First-principles data

Compound, Symmetry, Case, Theory, Remark, Result
cubic Ni₄CuSe₈, F4̄3m, "(0 0 1) slab, t_film = 4.9 Å", PBEsol+DMFT, -, Sommerfeld parameter γ 29.22 mJ/(mol K²)
cubic Mo₆PtGa, Pm3̄, -, DFT-r2SCAN, -, energy above hull (E_hull) 26 meV atom⁻¹; atomization energy per atom 5.44 eV/atom; Fermi-level density of states 0.59 per eV per atom; unenhanced Sommerfeld coefficient γ 11.04 mJ/(mol K²); theoretical density 11.41 g/cm^3; SOC-corrected formation energy -0.156 eV/atom
rhombohedral Gd₂PtAl₆Si₄, R3̄m, -, DFT-r2SCAN, -, energy above hull (E_hull) 0.0 meV atom⁻¹; atomization energy per atom 4.72 eV/atom; Fermi-level density of states 0.23 per eV per atom; unenhanced Sommerfeld coefficient γ 6.9 mJ/(mol K²); theoretical density 5.10 g/cm^3
monoclinic MgAgAu₂Zn, P2₁/m, -, DFT-r2SCAN, -, energy above hull (E_hull) 44 meV atom⁻¹; atomization energy per atom 2.88 eV/atom; Fermi-level density of states 0.24 per eV per atom; unenhanced Sommerfeld coefficient γ 2.80 mJ/(mol K²); theoretical density 11.72 g/cm^3; SOC-corrected formation energy -0.309 eV/atom
orthorhombic SrAg, Cmcm, -, "r2SCAN, harmonic", -, "ω_upper/ω_lower of the lowest phonon gap (r2SCAN, 1 if none) 1; r2SCAN ZPE 15.4 meV atom⁻¹; S_vib(298 K, r2SCAN) 98.6 J/(mol K)"
trigonal ScTiPbN, P3̄m1, "P3̄m1 configuration, 0% heteroatomic pairs", PBEsol+DMFT, -, Sommerfeld parameter γ 5.824 mJ/(mol K²)
glassy Hf₀.₈₉Y₀.₁₁O₁.₉₄₅, -, -, r2SCAN+rVV10, a learned potential made the glass, vibrational contribution to the entropy at 300 K 2.47 k_B per atom; vibrational zero-point energy 66.7 meV atom⁻¹
Ru3Si2B2, Cmmm, -, PBEsol+DMFT, -, Sommerfeld parameter γ 5.040 mJ/(mol K²)
CuAu2Zn4, R-3m, -, DFT-r2SCAN, -, energy above hull (E_hull) 11 meV atom⁻¹; atomization energy per atom 2.55 eV/atom; Fermi-level density of states 0.27 per eV per atom; unenhanced Sommerfeld coefficient γ 4.48 mJ/(mol K²); theoretical density 10.82 g/cm^3; SOC-corrected formation energy -0.191 eV/atom
orthorhombic FeRuSi₂, Pmma, -, DFT-r2SCAN, -, energy above hull (E_hull) 62 meV atom⁻¹; atomization energy per atom 5.49 eV/atom; Fermi-level density of states 0.12 per eV per atom; unenhanced Sommerfeld coefficient γ 1.08 mJ/(mol K²); theoretical density 7.79 g/cm^3
BaSrCu2Sn4, Amm2, -, DFT-r2SCAN, -, energy above hull (E_hull) 15 meV atom⁻¹; atomization energy per atom 3.56 eV/atom; Fermi-level density of states 0.38 per eV per atom; unenhanced Sommerfeld coefficient γ 7.20 mJ/(mol K²); theoretical density 6.49 g/cm^3; SOC-corrected formation energy -0.481 eV/atom
orthorhombic Ce₄PSe₃, Cmmm, -, r2SCAN+rVV10, -, energy above hull (E_hull) 0.0 meV atom⁻¹; atomization energy per atom 5.71 eV/atom; Fermi-level density of states 0.64 per eV per atom; unenhanced Sommerfeld coefficient γ 12.08 mJ/(mol K²); theoretical density 6.40 g/cm^3
trigonal Ho₇Co₆Sn₂₃, P3̄m1, -, DFT-r2SCAN, 4f levels left out, energy above hull (E_hull) 8 meV atom⁻¹; Fermi-level density of states 0.26 per eV per atom; unenhanced Sommerfeld coefficient γ 22.3 mJ/(mol K²); theoretical density 8.90 g/cm^3; SOC-corrected formation energy -0.352 eV/atom
D022 vanadium trialuminide (VAl3), I4/mmm, -, PBEsol+DMFT, -, Sommerfeld parameter γ 3.096 mJ/(mol K²)
Tl3MnPu2Te6, C2/m, -, r2SCAN+rVV10, -, energy above hull (E_hull) 34 meV atom⁻¹; atomization energy per atom 3.55 eV/atom; Fermi-level density of states 0.36 per eV per atom; unenhanced Sommerfeld coefficient γ 10.1 mJ/(mol K²); theoretical density 8.00 g/cm^3; SOC-corrected formation energy -0.767 eV/atom
AuGa₂ alloyed with Co at 1 of 7 Au positions, -, -, DFT-r2SCAN, -, reaction volume change ΔV/V0 (elements → compound) -0.60 %; ΔHf -0.2162 eV/atom; E_hull (compound itself excluded from the hull) 0.0040 eV/atom
monoclinic GaSi₂Te₆, C2/c, -, r2SCAN+rVV10, -, energy above hull (E_hull) 97 meV atom⁻¹; atomization energy per atom 3.15 eV/atom; Fermi-level density of states 0.44 per eV per atom; unenhanced Sommerfeld coefficient γ 9.45 mJ/(mol K²); theoretical density 5.06 g/cm^3; SOC-corrected formation energy -0.068 eV/atom
tetragonal Sc₂Cu₂Bi, P4/mbm, -, DFT-r2SCAN, -, energy above hull (E_hull) 104 meV atom⁻¹; atomization energy per atom 4.01 eV/atom; Fermi-level density of states 0.31 per eV per atom; unenhanced Sommerfeld coefficient γ 3.65 mJ/(mol K²); theoretical density 7.48 g/cm^3; SOC-corrected formation energy -0.358 eV/atom
orthorhombic Ti₃Pt₅, Ibam, -, DFT-r2SCAN, -, energy above hull (E_hull) 0.0 meV atom⁻¹; atomization energy per atom 6.33 eV/atom; Fermi-level density of states 0.57 per eV per atom; unenhanced Sommerfeld coefficient γ 10.72 mJ/(mol K²); theoretical density 15.1 g/cm^3; SOC-corrected formation energy -1.005 eV/atom
YCr(BO3)2, R-3, -, r2SCAN+U, -, phonon entropy at 50 K 6 J/(mol K); phonon entropy at 100 K 28 J/(mol K); phonon entropy at 200 K 86 J/(mol K); phonon entropy at 298 K 140 J/(mol K); phonon entropy at 600 K 269 J/(mol K); phonon entropy at 1000 K 383 J/(mol K)
tetragonal SrCaF₅, P4/mmm, -, DFT-r2SCAN, -, energy above hull (E_hull) 88 meV atom⁻¹; atomization energy per atom 4.74 eV/atom; Fermi-level density of states 0.13 per eV per atom; unenhanced Sommerfeld coefficient γ 2.10 mJ/(mol K²); theoretical density 4.03 g/cm^3
orthorhombic Sr₃Fe₂O₅, Immm, -, harmonic phonons in HSE06 (with PBEsol+U's Born charges), -, "HSE06 vibrational entropy S_vib at 298 K 250 J/(mol K); lattice heat capacity at 298 K from HSE06 harmonic phonons 215 J/(mol K); ω_upper/ω_lower of the lowest phonon gap (HSE06, 1 if none) 1; highest Γ-point phonon frequency without LO-TO splitting (HSE06) 576 cm-1; wavenumber of the largest imaginary mode at the HSE06 level (written as negative, 0 if absent) 0 cm-1; HSE06 frequency of the softest zone-centre optic mode (negative when imaginary) 81 cm-1"
monoclinic Ti₂PtGe₂, C2/m, -, DFT-r2SCAN, -, energy above hull (E_hull) 177 meV atom⁻¹; atomization energy per atom 5.23 eV/atom; Fermi-level density of states 0.54 per eV per atom; unenhanced Sommerfeld coefficient γ 6.30 mJ/(mol K²); theoretical density 8.94 g/cm^3; SOC-corrected formation energy -0.668 eV/atom
monoclinic Sn₃Sb₂Se, P2₁/c, -, r2SCAN+rVV10, -, energy above hull (E_hull) 35 meV atom⁻¹; atomization energy per atom 3.25 eV/atom; Fermi-level density of states 0.44 per eV per atom; unenhanced Sommerfeld coefficient γ 6.18 mJ/(mol K²); theoretical density 6.71 g/cm^3; SOC-corrected formation energy -0.130 eV/atom